Q: What does DFT (r2SCAN) give for the (100) surface of Ti6Co16Si7 in Fm-3m (ending in 4 Co over 4 Co and Ti and, on the other side, ending in Ti4Si3 over 4 Co)?
A: The average surface formation energy is 2.48 J m⁻² and the mean tensile surface stress averaged over in-plane directions is 1.4 N/m.

Q: What does DFT (r2SCAN) give for the Ba5Al5Si (10-10) surface in No. 187 (2 Ba termination above 2 Al and, on the other side, Al termination above Ba2Si)?
A: The average surface formation energy is 0.62 J m⁻² and the mean tensile surface stress averaged over in-plane directions is 0.4 N/m.

Q: What does DFT (r2SCAN) give for the (110) surface of RuSn2 in I4/mcm (ending in 2 Sn over Sn and, on the other side, ending in Sn over 2 Ru)?
A: The average surface formation energy is 0.99 J m⁻² and the mean tensile surface stress averaged over in-plane directions is 1.3 N/m.

Task: estimate the DFT (r2SCAN) result for the Zn3SeS2 (101) surface in No. 9 (Zn3SeS2 termination above Zn3SeS2).
Answer: average surface formation energy 0.50 J m⁻² and mean tensile surface stress averaged over in-plane directions 0.3 N/m

Q: What does DFT (r2SCAN) give for the MgZnRhO4 (011) surface in No. 74 (Rh termination above Zn and, on the other side, Zn termination above 3 O)?
A: The average surface formation energy is 2.23 J m⁻² and the mean tensile surface stress averaged over in-plane directions is -1.7 N/m.

Task: estimate the r²SCAN+U result for the Co3Se4O10Cl2 (010) surface in No. 12 (3 O termination above Co and, on the other side, CoCl2 termination above 3 O).
Answer: average surface formation energy 0.34 J m⁻², occupied surface-state energy referenced to the valence band top 0.16 eV and mean tensile surface stress averaged over in-plane directions -0.3 N/m

Task: estimate the r²SCAN+rVV10 result for the La6As3PS2 (001) surface in No. 12 (As termination above La and S and, on the other side, La termination above S).
Answer: average surface formation energy 1.50 J m⁻² and mean tensile surface stress averaged over in-plane directions 0.0 N/m

Q: What does DFT (r2SCAN) give for the Sc8As4Se3 (001) surface in No. 12 (Sc4As3 termination above Sc4AsSe3 and, on the other side, Sc4AsSe3 termination above Sc4As3)?
A: The average surface formation energy is 0.65 J m⁻² and the mean tensile surface stress averaged over in-plane directions is 1.6 N/m.

Q: What does DFT (r2SCAN) give for the Ag3O4 (010) surface in No. 14 (O termination above Ag and O and, on the other side, Ag termination above O and O)?
A: The average surface formation energy is 1.02 J m⁻² and the mean tensile surface stress averaged over in-plane directions is 1.8 N/m.

Task: estimate the DFT (r2SCAN) result for the V3SiC (001) surface in No. 63 (V termination above C and, on the other side, VSi termination above V).
Answer: average surface formation energy 2.72 J m⁻² and mean tensile surface stress averaged over in-plane directions 3.4 N/m

Task: estimate the DFT (r2SCAN) result for the MgCr3(SO4)6 (0001) surface in No. 146 (3 O termination above 3 O and 3 S and, on the other side, Cr termination above MgO3).
Answer: average surface formation energy 1.27 J m⁻² and mean tensile surface stress averaged over in-plane directions -0.6 N/m

Task: estimate the DFT (r2SCAN) result for the Mg5Pd6Si (021) surface in No. 65 (Mg termination above Pd and Mg and, on the other side, Pd termination above Mg).
Answer: average surface formation energy 1.31 J m⁻² and mean tensile surface stress averaged over in-plane directions 1.4 N/m